Q: What does HSE06 give for NbRbO3 [P4mm, no. 99]?
A: The calculated least direct gap is 3.74 eV.

Q: What does r2SCAN give for ReW [Pm-3m, no. 221]?
A: The density of states within about 0.2 eV of the Fermi level is 0.810 states/eV per atom.

Task: estimate the r2SCAN result for Ca2Ni3Ge2Si2 [Cmcm].
Answer: density 5.13 g/cm³, energy above competing phases 43 meV/atom, cohesive energy 4.49 eV/atom and states at Fermi level 0.47 per eV per atom

Q: What does PBEsol give for PdBi [P63/mmc]?
A: The bulk modulus is 106 GPa.

Task: estimate the r2SCAN result for CaCuH [Cmcm].
Answer: volume 16.3 Å³/atom

Q: What does HSE03 give for CuAu-I ordered GaInAs2?
A: The calculated band gap is 0.54 eV.
As measured, Ga0.5In0.5As (alloy, F-43m) has a band gap of 0.72 eV (polycrystal, 300 K, direct, n = 5e16 to 2.5e18 cm-3, photoconductivity).

Task: estimate the HSE06@PBE result for LiF [Fm-3m].
Answer: calculated smallest direct gap 11.43 eV
Measurements on it find a band gap of 14.2 eV (single crystal, direct).

Q: What does SevenNet-l3i5+D3(BJ) (machine-learned potential) give for a sheet of ScTaS6 [Pm] (1 layer)?
A: The cleavage energy is 0.45 J/m2.

Q: What does r2SCAN give for CaAu4Zn2 [I4/mmm]?
A: The bulk modulus is 107 GPa.

Task: estimate the r2SCAN result for AlPS4 [P-42c, no. 112].
Answer: density-of-states mass of the electrons 0.82 mₑ, electron mass in the lightest direction in r2SCAN 0.73 mₑ, electron mass in the heaviest direction 1.13 mₑ, electrons' distance to the next band at their edge 0.75 eV, density-of-states mass of the holes 3.17 mₑ and hole mass in the lightest direction 1.47 mₑ

Q: What does r2SCAN give for AlLa [Cmcm, no. 63]?
A: The magnetic moment is 0.07 μB/atom.

Task: estimate the PBE result for PbTlCa2 [Fm-3m, no. 225].
Answer: magnetic moment 0.00 μB/atom

Q: What does r²SCAN+rVV10 give for HfS3 [P21/m, no. 11]?
A: The magnetic moment is 0.00 μB/atom.

Task: estimate the PBE result for the (10-10) surface of hexagonal Na3Sb (film thickness 13.9 Å).
Answer: calculated band gap 0.00 eV
Experiment gives bulk Na3Sb (α, P63/mmc) a band gap of 1.1 eV.

Q: What does r2SCAN give for AlMnRh2 [Fm-3m, no. 225]?
A: The magnetic moment is 0.00 μB/atom.

Q: What does r2SCAN give for BiNdRa2O6 [I4/m, no. 87]?
A: The volume is 17.3 Å³/atom.